At the DFT (r2SCAN) level, Mg3RhPd (Cmcm) shows a DOS at E_F of 0.26 per eV per atom.